DFT results

YRhH6 (yttrium rhodium hydride) (R-3m, rhombohedral) by revM06 => cell volume V (hexagonal axes) 199.9 Å³, number of atoms in the cell 24
C2H8Cl2CuN4 (C2/c) by r²SCAN+rVV10 => conventional cell volume (Z = 8) 1489 Å³
B33 TiNi (Cmcm) by DFT-r2SCAN => unit cell volume (8 atoms) 108.2 Å³
Co2B2O3Se3 (P3, trigonal) by r²SCAN+rVV10 => conventional cell volume 1182 Å³, number of atoms in the cell 80
Sr2TeI2 (P-3m1, trigonal) by HSE06+D3 => conventional cell volume (Z = 1) 215.7 Å³
orthorhombic terbium manganite by DFT (LDA) => volume of the unit cell (20 atoms) 211.6 Å³
InGaAlSb3 (indium gallium aluminum antimonide) (Imm2, orthorhombic) by DFT-PBEsol => unit cell volume (12 atoms) 369.2 Å³
intermetallic RuRh2Ni3Al6 (Pmm2, orthorhombic) by SevenNet-0 (machine-learned potential) => volume of the unit cell (Z = 1) 155.1 Å³, volume per atom 12.92 Å³
SnSi2O6 (C222) by DFT-PBEsol => cell volume 291.7 Å³, number of formula units Z 2, volume per atom 16.21 Å³
Er3Ni2Bi3 (Imm2) by DFT-PBEsol => unit cell volume 376.0 Å³, number of atoms in the cell 16
AuLaPH (P3m1, trigonal) by DFT-PBEsol => unit cell volume 68.23 Å³, number of atoms in the cell 4
IrPdGe (iridium palladium germanide) (P-62m, hexagonal) by DFT-HSE06 => unit cell volume 134.3 Å³, number of atoms in the cell 9
intermetallic RhCuAl3 (I4mm, tetragonal) by DFT-r2SCAN => cell volume V (Z = 2) 137.0 Å³
V5Ge (vanadium germanide) (P42/mmc, tetragonal) by DFT-r2SCAN => unit-cell volume 319.2 Å³, number of formula units Z 4
Cd3O2Se (P-3m1, trigonal) by DFT-r2SCAN => unit cell volume 96.89 Å³, number of formula units Z 1
CaNiSi (calcium nickel silicide) (P213, cubic) by DFT-r2SCAN => volume of the conventional unit cell 226.9 Å³, number of atoms in the cell 12